First-principles data

crystal	symmetry	method	result
Sc3Sb2Se	Immm, no. 71	r²SCAN+SOC	cell volume 285.1 Å³; number of atoms in the cell 12
WMo2NbS8	Imm2, no. 44	PBE+D3(BJ)	cell volume (Z = 2) 421.4 Å³
Zr2NbGe6	C222	PET-OMat-S (machine-learned potential)	cell volume 318.8 Å³; number of formula units Z 2; volume per atom 17.71 Å³
In4As3Bi	P-43m	DFT-r2SCAN	cell volume (Z = 1) 246.7 Å³